First-principles data

## hexagonal Al1 C2 Ta3 in #194
r2SCAN results
minimum Ta–C interatomic distance: 2.19 Å
minimum Ta–Al interatomic distance: 2.85 Å

## triclinic Cu1 Dy2 O14 S2 Te2 in #2, for T = 300 K
r2SCAN results
phonon frequency below which 50% of the heat is carried for a grain size of 100 nm: 53 cm-1
phonon frequency below which 90% of the heat is carried for a grain size of 100 nm: 263 cm-1

## Y2TiRh5B2 in P4/mbm
r2SCAN results
computed E_gap: 0.00 eV

## Ga3AlAs2Bi2 in Cmm2
PBEsol results
bulk modulus: 53 GPa

## GeSb2Se4 in R3m
HSE03 results
computed direct band gap: 0.318 eV

## monoclinic Cu3 K1 Se2 in #12
HSE06 results
computed E_gap: 1.04 eV

## trigonal Hf4 N20 Zr15 in #164
r2SCAN results
density: 8.24 g cm⁻³
energy relative to competing phases: 131 meV atom⁻¹
cohesive energy: 7.11 eV atom⁻¹
N(EF): 0.26 per eV per atom

## wurtzite gallium monophosphide in #186, (11-20)-plane biaxial strain: +3%, cell clamped out of plane
PBEsol results
energy difference ΔE with respect to the unstrained lattice: 20.97 meV atom⁻¹
mean biaxial stress (tension positive): 5.553 GPa